Formula; Symmetry; Functional; Result
orthorhombic Cu6In2SbSn; #25; PBEsol; unit-cell volume (Z = 1) 168.1 Å³
AuCu3-type YSn3; Pm-3m; SevenNet-l3i5 (machine-learned potential); "unit-cell volume (Z = 1) 105.5 Å³; volume per atom 26.38 Å³"